According to DFT-r2SCAN, SnK [I4₁/acd, no. 142] (temperature: 600, carriers: holes, doping: 19) has a ratio of the maximum p-type power factor along the best axis to the worst-axis power factor at the same carrier concentration (AMSET, 600 K) of 2.9, a ZT_max (p-type, T = 600 K, κph assumed) of 0.13, a valence-band deformation potential of 0.6 eV, an ε∞ (AMSET input) of 8.8, an ε_static as supplied to AMSET of 13.2 and an effective polar-optical-phonon (POP) energy of 13 meV.